Calculated properties

SrAg5Al2 intermetallic in Immm, #71
functional: r2SCAN
unscreened free-electron (Drude) plasma energy: 5.75 eV
minimum unscreened plasma energy over polarizations: 4.54 eV
first (lowest) plasmon energy: 7.97 eV
localised surface plasmon Q factor (−ε_1/ε_2) for 633 nm light: 2.0
fraction of incident sunlight absorbed by an opaque specimen: 22 %
visible light transmittance of a 10 nm film: 41 %

Cu2GeS3 (copper germanium sulfide) in P31m, #157
functional: r2SCAN
unscreened free-electron (Drude) plasma energy: 1.19 eV
minimum unscreened plasma energy over polarizations: 1.01 eV
first (lowest) plasmon energy: 19.27 eV
fraction of incident sunlight absorbed by an opaque specimen: 70 %
visible light transmittance of a 10 nm film: 47 %
spectral width of the hyperbolic regime: 0.00 eV

Ni5Zn intermetallic in P-62m, #189
functional: r2SCAN
unscreened free-electron (Drude) plasma energy: 5.49 eV
minimum unscreened plasma energy over polarizations: 5.13 eV
first (lowest) plasmon energy: 13.35 eV
localised surface plasmon Q factor (−ε_1/ε_2) for 633 nm light: 0.69
fraction of incident sunlight absorbed by an opaque specimen: 30 %
visible light transmittance of a 10 nm film: 25 %

ScMgZr intermetallic in P4/nmm, #129
functional: r2SCAN
unscreened free-electron (Drude) plasma energy: 3.32 eV
minimum unscreened plasma energy over polarizations: 1.89 eV
first (lowest) plasmon energy: 13.83 eV
localised surface plasmon Q factor (−ε_1/ε_2) for 633 nm light: 0.44
fraction of incident sunlight absorbed by an opaque specimen: 35 %
visible light transmittance of a 10 nm film: 25 %

Zr3Au2Al7 in R-3m
functional: r2SCAN
unscreened free-electron (Drude) plasma energy: 3.24 eV
minimum unscreened plasma energy over polarizations: 2.81 eV
first (lowest) plasmon energy: 16.13 eV
fraction of incident sunlight absorbed by an opaque specimen: 41 %
visible light transmittance of a 10 nm film: 18 %
spectral width of the hyperbolic regime: 0.00 eV

Sc5Rh6Sn intermetallic in Cmmm, #65
functional: r2SCAN
unscreened free-electron (Drude) plasma energy: 3.54 eV
minimum unscreened plasma energy over polarizations: 3.00 eV
first (lowest) plasmon energy: 11.69 eV
localised surface plasmon Q factor (−ε_1/ε_2) for 633 nm light: 0.16
fraction of incident sunlight absorbed by an opaque specimen: 46 %
visible light transmittance of a 10 nm film: 39 %

Sr3Pt8Bi intermetallic in R3m, #160
functional: r2SCAN
unscreened free-electron (Drude) plasma energy: 3.21 eV
minimum unscreened plasma energy over polarizations: 2.81 eV
fraction of incident sunlight absorbed by an opaque specimen: 42 %
visible light transmittance of a 10 nm film: 23 %
spectral width of the hyperbolic regime: 0.00 eV
mean imaginary part of the interband dielectric function from 800 to 2500 nm: 39

potassium zirconium selenide KZr2Se6 in Immm, #71
functional: r²SCAN+rVV10
unscreened free-electron (Drude) plasma energy: 4.42 eV
minimum unscreened plasma energy over polarizations: 0.11 eV
first (lowest) plasmon energy: 16.22 eV
interband transition threshold: 1.46 eV
fraction of incident sunlight absorbed by an opaque specimen: 59 %

Ti2Ru5SiB2 in P4/mbm, #127
functional: r2SCAN
unscreened free-electron (Drude) plasma energy: 3.40 eV
minimum unscreened plasma energy over polarizations: 2.06 eV
first (lowest) plasmon energy: 23.97 eV
fraction of incident sunlight absorbed by an opaque specimen: 47 %
visible light transmittance of a 10 nm film: 16 %
spectral width of the hyperbolic regime: 0.00 eV

PdPtIn intermetallic in P21/m, #11
functional: r2SCAN
unscreened free-electron (Drude) plasma energy: 6.46 eV
minimum unscreened plasma energy over polarizations: 6.08 eV
localised surface plasmon Q factor (−ε_1/ε_2) for 633 nm light: 0.45
fraction of incident sunlight absorbed by an opaque specimen: 35 %
visible light transmittance of a 10 nm film: 33 %
spectral width of the hyperbolic regime: 0.00 eV

scandium palladium sulfide ScPd5S in P4/mmm, #123
functional: r2SCAN
unscreened free-electron (Drude) plasma energy: 2.84 eV
minimum unscreened plasma energy over polarizations: 2.65 eV
first (lowest) plasmon energy: 11.82 eV
localised surface plasmon Q factor (−ε_1/ε_2) for 633 nm light: 0.04
fraction of incident sunlight absorbed by an opaque specimen: 45 %
visible light transmittance of a 10 nm film: 25 %

VCoIr intermetallic in P63/mmc, #194
functional: r2SCAN
unscreened free-electron (Drude) plasma energy: 3.02 eV
minimum unscreened plasma energy over polarizations: 2.44 eV
first (lowest) plasmon energy: 13.65 eV
fraction of incident sunlight absorbed by an opaque specimen: 37 %
visible light transmittance of a 10 nm film: 8 %
spectral width of the hyperbolic regime: 0.00 eV

ZrTa2W intermetallic in P4/mmm, #123
functional: r2SCAN
unscreened free-electron (Drude) plasma energy: 6.05 eV
minimum unscreened plasma energy over polarizations: 4.92 eV
first (lowest) plasmon energy: 21.13 eV
localised surface plasmon Q factor (−ε_1/ε_2) for 633 nm light: 0.05
fraction of incident sunlight absorbed by an opaque specimen: 38 %
visible light transmittance of a 10 nm film: 21 %

Sr2MgAl intermetallic in Fm-3m, #225
functional: r2SCAN
unscreened free-electron (Drude) plasma energy: 4.05 eV
first (lowest) plasmon energy: 10.06 eV
localised surface plasmon Q factor (−ε_1/ε_2) for 633 nm light: 0.27
fraction of incident sunlight absorbed by an opaque specimen: 39 %
visible light transmittance of a 10 nm film: 27 %
mean imaginary part of the interband dielectric function from 800 to 2500 nm: 21

NiAsP in Pmn21
functional: r2SCAN
unscreened free-electron (Drude) plasma energy: 3.46 eV
minimum unscreened plasma energy over polarizations: 3.12 eV
first (lowest) plasmon energy: 21.28 eV
fraction of incident sunlight absorbed by an opaque specimen: 45 %
visible light transmittance of a 10 nm film: 14 %
spectral width of the hyperbolic regime: 0.00 eV

Ni2AuIn in I-4m2
functional: r2SCAN
unscreened free-electron (Drude) plasma energy: 5.31 eV
minimum unscreened plasma energy over polarizations: 4.74 eV
localised surface plasmon Q factor (−ε_1/ε_2) for 633 nm light: 0.36
fraction of incident sunlight absorbed by an opaque specimen: 38 %
visible light transmittance of a 10 nm film: 33 %
spectral width of the hyperbolic regime: 0.00 eV

BaPt2Si2 in C2/m
functional: r2SCAN
unscreened free-electron (Drude) plasma energy: 3.30 eV
minimum unscreened plasma energy over polarizations: 3.10 eV
first (lowest) plasmon energy: 12.55 eV
fraction of incident sunlight absorbed by an opaque specimen: 56 %
visible light transmittance of a 10 nm film: 31 %
spectral width of the hyperbolic regime: 0.00 eV

TaNi4Al5 intermetallic in P4/mmm, #123
functional: r2SCAN
unscreened free-electron (Drude) plasma energy: 4.84 eV
minimum unscreened plasma energy over polarizations: 4.03 eV
first (lowest) plasmon energy: 18.95 eV
localised surface plasmon Q factor (−ε_1/ε_2) for 633 nm light: 0.22
fraction of incident sunlight absorbed by an opaque specimen: 40 %
visible light transmittance of a 10 nm film: 29 %

YNiPtGa intermetallic in P63mc, #186
functional: r2SCAN
unscreened free-electron (Drude) plasma energy: 4.85 eV
minimum unscreened plasma energy over polarizations: 4.09 eV
first (lowest) plasmon energy: 3.47 eV
width of the transparent window on the high-energy side of the plasmon: 0.00 eV
localised surface plasmon Q factor (−ε_1/ε_2) for 633 nm light: 0.39
fraction of incident sunlight absorbed by an opaque specimen: 38 %

magnesium gold germanide Mg5Au6Ge in Cmmm, #65
functional: r2SCAN
unscreened free-electron (Drude) plasma energy: 6.18 eV
minimum unscreened plasma energy over polarizations: 5.80 eV
first (lowest) plasmon energy: 13.86 eV
localised surface plasmon Q factor (−ε_1/ε_2) for 633 nm light: 1.2
fraction of incident sunlight absorbed by an opaque specimen: 19 %
visible light transmittance of a 10 nm film: 19 %

PaRuZn2 intermetallic in P21/m, #11
functional: r2SCAN
unscreened free-electron (Drude) plasma energy: 2.60 eV
minimum unscreened plasma energy over polarizations: 2.13 eV
first (lowest) plasmon energy: 14.66 eV
fraction of incident sunlight absorbed by an opaque specimen: 45 %
visible light transmittance of a 10 nm film: 19 %
spectral width of the hyperbolic regime: 0.00 eV

ScTa2C2 in C2/c
functional: r2SCAN
unscreened free-electron (Drude) plasma energy: 3.25 eV
minimum unscreened plasma energy over polarizations: 2.65 eV
first (lowest) plasmon energy: 21.20 eV
localised surface plasmon Q factor (−ε_1/ε_2) for 633 nm light: 0.02
fraction of incident sunlight absorbed by an opaque specimen: 46 %
visible light transmittance of a 10 nm film: 32 %

nickel indium telluride Ni5InTe in P4/mmm, #123
functional: r2SCAN
unscreened free-electron (Drude) plasma energy: 3.56 eV
minimum unscreened plasma energy over polarizations: 3.30 eV
first (lowest) plasmon energy: 16.66 eV
localised surface plasmon Q factor (−ε_1/ε_2) for 633 nm light: 0.73
fraction of incident sunlight absorbed by an opaque specimen: 35 %
visible light transmittance of a 10 nm film: 33 %

hafnium nickel phosphide Hf2NiP2 in P63/mmc, #194
functional: r2SCAN
unscreened free-electron (Drude) plasma energy: 2.61 eV
minimum unscreened plasma energy over polarizations: 2.48 eV
first (lowest) plasmon energy: 19.78 eV
fraction of incident sunlight absorbed by an opaque specimen: 45 %
visible light transmittance of a 10 nm film: 21 %
spectral width of the hyperbolic regime: 0.00 eV